Task: estimate the r2SCAN+U+rVV10 result for FeC2O4·2H2O in C2/c.
Answer: G-modulus 16.3 GPa, elastic modulus 42.2 GPa, transverse contraction ratio 0.29, crystallographic density D_x 2.52 g/cm³, inverse volume compressibility 20.8 GPa and universal elastic anisotropy (A_U) 5.9

Task: estimate the r2SCAN+rVV10 shifted to the HSE06 gap result for C14H20Br2O2 in P21/c.
Answer: RI at 589 nm (along b) 1.74, index of refraction at 589 nm for light polarized 39° from the c-axis 1.75 and 589 nm refractive index along an indicatrix axis inclined at 32° to a 1.78

Task: estimate the GGA-PBEsol result for a neutral Mo vacancy defect (6-fold site) in Mo9NiSi6 in C2 (32-atom supercell, elemental reference states).
Answer: formation energy E_f 0.67 eV

Q: What does HSE give for LiBS2 in I-42d?
A: The calculated band-gap energy is 3.38 eV.

Task: estimate the PBE0 result for the W-Ga pair (W_Hf–Ga_Hf) in HfZrO4 in Pc (ordered alloy structure) (remark: some electrons of Ga_Hf–W_Hf(-7) may be the host's own; Ga_Hf–W_Hf(-7) may not be converged; the host may rearrange around Ga_Hf–W_Hf(-7); some electrons of Ga_Hf(-3) may be the host's own; the host may rearrange around Ga_Hf(-3); some electrons of W_Hf(-4) may be the host's own; a level of Ga_Hf–W_Hf may be missing).
Answer: pairing energy (Ga_Hf^{3-} + W_Hf^{4-} → (Ga_Hf-W_Hf)^{7-}, positive = bound) -0.49 eV

Q: What does r²SCAN give for Bi2ZnF8 in C2/m?
A: The 2p-projected electron count per F site in the occupied bands is 5.7 and the normalized first moment of the occupied F 2p projected density of states about the VBM is -2.80 eV.

Task: estimate the r2SCAN + SOC result for holes in chalcopyrite BeGeN2.
Answer: (S²σ/τ)_max at room temperature 23 ×10¹⁰ W/(m K² s), (S²σ/τ)_max at T = 600 K 64 ×10¹⁰ W/(m K² s) and (S²σ/τ)_max at T = 900 K 110 ×10¹⁰ W/(m K² s)

Task: estimate the r²SCAN result for B19 TiPd in Pmma.
Answer: Ti-site V_zz 1.42 ×10²¹ V/m², EFG asymmetry parameter η at the Ti site 0.87, magnitude of the Ti quadrupole coupling constant 8.47 MHz and highest ν_NQR(Ti) 1.67 MHz